First-principles data

formula, space group, method, remark, result
rock-salt ScSb, Fm-3m, r2SCAN+SOC, -, unit-cell volume (8 atoms) 203.4 Å³
BaCaBiF, P4/nmm, r2SCAN, -, cell volume (8 atoms) 244.9 Å³
Mg5S4Se, I-4m2, PBEsol+D3(BJ), -, cell volume 461.3 Å³; number of atoms in the cell 20
BaCrO4, I4_1/a, r2SCAN, -, unit-cell volume 375.6 Å³; number of atoms in the cell 24
Ca3Si3O8(OH)2, P-1, r2SCAN, -, unit-cell volume 419.0 Å³; number of atoms in the cell 36; volume per atom 11.64 Å³
Na2MoO2Se2, C2/c, SevenNet-l3i5 (machine-learned potential), doubtful: it relaxed to a cell whose proportions differ from the given one's by over 8%, volume of the conventional unit cell (Z = 4) 683.2 Å³
GdMnCo4, F-43m, r2SCAN, not the ground state, unit cell volume 337.4 Å³; number of atoms in the cell 24; volume per atom 14.06 Å³
Co2NiSi2, P3m1, PBEsol, -, unit cell volume (10 atoms) 123.2 Å³; volume per atom 12.32 Å³